Simulation summary

According to r2SCAN+rVV10, La₂SbTe₃ (space group P4/nmm, #129) has a DOS at the Fermi level (SOC included) of 0.17 per eV per atom.

According to r²SCAN, W₂Al (space group P3̄m1, #164) has a DOS at the Fermi level (SOC included) of 0.50 per eV per atom and a cohesive energy with SOC of 6.28 eV atom⁻¹.

At the r2SCAN+rVV10 level, LaTe₂ (lanthanum ditelluride) (space group Pma2, #28) shows a DOS at the Fermi level (SOC included) of 0.10 per eV per atom.

According to r²SCAN, NiPt9In2 (space group P4/mmm) has a DOS at the Fermi level (SOC included) of 0.88 per eV per atom.

At the r²SCAN level, Ti6IrZn5 (space group Cmmm) shows a DOS at the Fermi level (SOC included) of 0.55 per eV per atom and a cohesive energy with SOC of 3.83 eV atom⁻¹.

According to r²SCAN, V₆GaSb (space group Amm2, #38) has a DOS at the Fermi level (SOC included) of 0.53 per eV per atom.

According to r²SCAN, V₃Pd₂Pt₃ (space group Immm, #71) has a DOS at the Fermi level (SOC included) of 0.91 per eV per atom.

According to r²SCAN, WNiRhPt₃ (space group Cmcm, #63) has a DOS at the Fermi level (SOC included) of 0.77 per eV per atom and a cohesive energy with SOC of 5.62 eV atom⁻¹.

At the r²SCAN level, SrAu₁₀In (space group Pmmm, #47) shows a DOS at the Fermi level (SOC included) of 0.33 per eV per atom.

According to r²SCAN, Zr5AgSn3 (space group P63/mcm) has a DOS at the Fermi level (SOC included) of 0.69 per eV per atom.

According to r²SCAN, In₂GaSn₂ (space group C2/m, #12) has a DOS at the Fermi level (SOC included) of 0.46 per eV per atom.

According to r²SCAN, TiPd₆Te (space group P4/mmm, #123) has a DOS at the Fermi level (SOC included) of 0.59 per eV per atom.

According to r2SCAN+rVV10, Y₈As₃TeSe₄ (space group R3̄m, #166) has a DOS at the Fermi level (SOC included) of 0.30 per eV per atom.

According to r²SCAN, LaY4Au5 (space group P4/mmm) has a DOS at the Fermi level (SOC included) of 0.52 per eV per atom.

According to r²SCAN, Y₅Co₂Bi (space group I4/mcm, #140) has a DOS at the Fermi level (SOC included) of 0.53 per eV per atom.

According to r²SCAN, Hf₂TiNiPd₃As₄ (space group Pm, #6) has a DOS at the Fermi level (SOC included) of 0.14 per eV per atom.

At the r2SCAN+rVV10 level, SmAuSb₂ (space group P4/nmm, #129) shows a DOS at the Fermi level (SOC included) of 0.30 per eV per atom.

According to r²SCAN, L21 ScPt₂In has a DOS at the Fermi level (SOC included) of 0.43 per eV per atom.

According to r²SCAN, IrZn3 (space group I4/mmm) has a DOS at the Fermi level (SOC included) of 0.32 per eV per atom and a cohesive energy with SOC of 2.95 eV atom⁻¹.

According to r²SCAN, Mg4Bi2N (space group I4/mmm) has a DOS at the Fermi level (SOC included) of 0.20 per eV per atom.

At the r²SCAN level, Ca2NiPd3Sn4 (space group P-4m2) shows a DOS at the Fermi level (SOC included) of 0.47 per eV per atom.

According to r²SCAN, Hf3SnCN (space group P-3m1) has a DOS at the Fermi level (SOC included) of 0.19 per eV per atom.

According to r²SCAN, HfPd6Cu (space group P4/mmm) has a DOS at the Fermi level (SOC included) of 0.66 per eV per atom.

At the r²SCAN level, PdAg₂Au₃ (space group P2₁/m, #11) shows a DOS at the Fermi level (SOC included) of 0.29 per eV per atom.

According to r²SCAN, Ni5Pt (space group Cmmm) has a DOS at the Fermi level (SOC included) of 1.25 per eV per atom and a cohesive energy with SOC of 4.71 eV atom⁻¹.

At the r²SCAN level, Ba₂Ag₄Au₃In (space group P4̄m2, #115) shows a DOS at the Fermi level (SOC included) of 0.38 per eV per atom.

According to r²SCAN, HfZrCTe (space group P6₃mc, #186) has a DOS at the Fermi level (SOC included) of 0.20 per eV per atom.

At the r2SCAN+rVV10 level, La₃Pt₃Bi₄ (space group I4̄3d, #220) shows a DOS at the Fermi level (SOC included) of 0.75 per eV per atom.

At the r²SCAN level, CaLaAu₂ (space group Fm3̄m, #225) shows a DOS at the Fermi level (SOC included) of 0.72 per eV per atom.

According to r²SCAN, Hf₃Nb₂Sn₃ (space group P6₃/mcm, #193) has a DOS at the Fermi level (SOC included) of 0.68 per eV per atom.

According to r²SCAN, Li₂CrPaSe₄ (space group P2/m, #10) has a DOS at the Fermi level (SOC included) of 0.29 per eV per atom.

According to r²SCAN, Ca₄Ir₈P₇ (space group P2₁/m, #11) has a DOS at the Fermi level (SOC included) of 0.39 per eV per atom and a cohesive energy with SOC of 5.36 eV atom⁻¹.